DFT results

formula & space group & system & theory & remark & result \\
\hline
PbVTeO6 & P-31c, trigonal & - & DFT (r2SCAN) & - & mean V spin magnetic moment including the spin polarization it induces 1 Bohr magnetons \\
K2MnP2O7 & P21/c, monoclinic & - & r²SCAN+U & - & magnetic moment 0.00 μB/atom \\
Sr2AuAl6Si4 & R-3m, rhombohedral & - & DFT (r2SCAN) & - & L* (CIELAB colour) 72; CIE a* -1; yellowness (b*) -5; chroma in the CIE L*a*b* colour space 5 \\
La6Ir3In & P21/m, monoclinic & - & DFT (r2SCAN) & - & formation energy from the elements -0.71 eV per atom \\
Sc2Co3Cu & R-3m, rhombohedral & - & r²SCAN with spin–orbit coupling & - & Sc orbital moment for magnetization along the c axis -0.004 Bohr magnetons; Co orbital moment for magnetization along the c axis 0.062 Bohr magnetons; m_orb(Co) for M ∥ a 0.059 Bohr magnetons \\
dolomite-type MgSn(BO3)2 & - & T/K = 600 & DFT (r2SCAN) & - & lattice thermal conductivity along the a axis 8.3 W/(m K); b-direction phonon thermal conductivity kph 8.3 W/(m K); κph ∥ c 5.7 W/(m K) \\
TaCoRhPd & Pmmm, orthorhombic & - & DFT (r2SCAN) & - & shortest Co–Pd bond length 2.67 Å; shortest Ta–Rh bond length 2.67 Å \\
Nb3In & Cmcm, orthorhombic & - & DFT (r2SCAN) & - & C44 42.4 GPa; C55 66.5 GPa; C66 68.9 GPa \\
PdCrTiO6 & P42nm, tetragonal & - & Boltzmann equation in r²SCAN+U & - & proportion of κ_lat due to intermode phonon tunnelling at 300 K (Boltzmann transport, r²SCAN+U) 6.17 %; mean phonon Γ/ω at 300 K (r2SCAN+U BTE) 1.87 % \\
LuCuO2 & R-3m, rhombohedral & CB electrons & r²SCAN with spin–orbit coupling & - & peak thermoelectric power factor per relaxation time at 300 K 11 ×10¹⁰ W/(m K² s); peak thermoelectric power factor per relaxation time at 600 K 35 ×10¹⁰ W/(m K² s); peak thermoelectric power factor per relaxation time at 900 K 61 ×10¹⁰ W/(m K² s) \\
Ca4MgSe5 & R-3m, rhombohedral & - & r²SCAN+rVV10 shifted to the HSE06 gap & - & ordinary refractive index at 589 nm 2.38; nc(589 nm) 2.39 \\
RbLiPaBr6 & P-31c, trigonal & - & r²SCAN+rVV10 shifted to the HSE06 gap & - & direct absorption onset at α = 1 μm⁻¹ 4.73 eV; calculated absorption threshold measured from the band-gap energy 1.35 eV; direct absorption onset at α = 10 μm⁻¹ 5.87 eV; 589 nm absorption coefficient due to k-conserving transitions 0.00 per μm; theoretical maximum power conversion efficiency of a 0.5 μm thick solar cell from direct absorption 0.1 % \\
YC & C2/m, monoclinic & (010) slab, 8.7 Å thick & hybrid DFT (HSE06) & - & N(E) within ~0.2 eV of EF 0.610 states/eV per atom \\
CsCO2N5 & C2/c & - & DFT (r2SCAN) & - & hydrostatic pressure coefficient of the energy gap -53.5 meV/GPa; calculated hydrostatic deformation potential of the gap (dE_g/dlnV) 0.81 eV; calculated hydrostatic deformation potential of the lowest direct gap (dE/d ln V) 0.74 eV; inverse volume compressibility 15.1 GPa \\
Tl2ZrSe3 & P21/m, monoclinic & - & r²SCAN and r²SCAN+rVV10 & - & ε_inf 9.96; lattice contribution to the static dielectric constant 18.3; refractive index (RI) 3.16; Δn 0.151; R (below Eg) 0.269; electronic polarisability 30.0 Å³ per formula unit \\
CdGaSbSe & R3m, rhombohedral & - & r²SCAN+rVV10 & - & max. phonon frequency 247 cm-1; maximum longitudinal phonon frequency at the Gamma point 247 cm-1; mean phonon frequency 136 cm-1; Debye temp. (from avg. phonon frequency) 260 K; widest phononic band gap 10 cm-1; zero-point vibrational energy (ZPVE) 25.2 meV/atom \\
hexagonal LaCu2(10-10)/orthorhombic Zn2SnO4(010) [spinel (110)] junction & - & - & r²SCAN+rVV10 & this method failed a lab check: work of separation & interface separation energy 3.58 J/m^2 \\
NaMgCrCl6 & P-31c, trigonal & - & hybrid DFT (HSE06) & - & max abs(m) in Cr atomic spheres 2.77 Bohr magnetons \\
Fe7Co & R-3m, rhombohedral & (10-11) slab, terminated by half a plane of Fe, with Fe, Fe, Fe and Co beneath & DFT (r2SCAN) & - & workfunction 3.91 eV \\
GaN covered by TaO1.52N0.65 & - & - & DFT (r2SCAN) & a learned potential made the glass & density ρ of the insulating film 7.720 g/cm3; relative permittivity of the insulating film at optical frequencies 5.346 \\
Ba3Mn2TiO9 & P63/mmc, hexagonal & - & r²SCAN+U and HSE06 & - & static k value 36.4 \\
diamond-cubic Ge & Fd-3m & Sn on Ge's site next to Sn on Ge's site & hybrid DFT (HSE06) & - & net spin magnetic moment ms at defect charge 0 0 Bohr magnetons \\
SnB2TiO6 & R-3 & - & hybrid DFT (HSE06) & - & minimum optical phonon frequency ω_min at the Γ point (imaginary modes negative) -89.56 cm-1 \\
Fe2Pt8Ga & C2/m & - & DFT (r2SCAN) & - & bandgap calculated with spin–orbit coupling (SOC) 0.00 eV \\
K2ZnO2 & I4/mmm, tetragonal & - & mBJ & - & electron effective mass m* 0.90 m_0 \\
La3Co3Bi & P63/m, hexagonal & (0001) slab, 10.6 Å thick & HISS & - & calculated VBM–CBM gap 0.00 eV \\
ScPtAs & P-62m, hexagonal & - & DFT (r2SCAN) & - & L* (CIELAB colour) 76; CIE a* -3; yellowness (b*) 2; chroma in the CIE L*a*b* colour space 4 \\
Pb4LuSb3O13 & R3m, rhombohedral & 121Sb Mössbauer spectroscopy & DFT (r2SCAN) & - & Sb Mössbauer isomer shift with respect to InSb 8.21 mm/s; Sb Mössbauer quadrupole coupling constant e²qQ 5.81 mm/s; main component Vzz of the EFG tensor at Sb -13.2 ×10²¹ V/m²; Sb-site field-gradient asymmetry parameter 0.00 \\
ordered KNaS0.5Se0.5 & P4mm, tetragonal & - & DFT (r2SCAN) & - & volume 27.3 Å^3/atom \\
LaTeF & P-6m2, hexagonal & - & DFT (r2SCAN) & - & D_calc 6.495 g/cm3; ⟨dNN⟩ 2.780 Å; lattice constant a 4.304 Å; c-axis lattice parameter 4.551 Å; shortest distance between lanthanum and a neighbouring atom 2.485 Å \\
Li4FeTeO6 & C2, monoclinic & - & r²SCAN+U & - & main component Vzz of the EFG tensor at Fe 17.3 ×10²¹ V/m²; Fe-site field-gradient asymmetry parameter 0.33; main component Vzz of the EFG tensor at Te -1.16 ×10²¹ V/m²; Te-site field-gradient asymmetry parameter 0.28 \\
Hg2SiTe4 & I-4, tetragonal & - & r²SCAN+rVV10 & - & calculated smallest valence-to-conduction band separation at the same k-point 0.89 eV \\